| compound | space group | functional | maximum electronic contribution to the Pockels coefficient [pm/V] |
|---|---|---|---|
| TiNb2O7 | Cm | r²SCAN | 1.44 |
| NH4AgMoS4 | I-4 | r2SCAN and r2SCAN+rVV10 | 5.26 |
| ZnHf(SO4)3 | R3c | r²SCAN | 0.68 |
| Ag4TiS4 | I-42m | r²SCAN | 4.67 |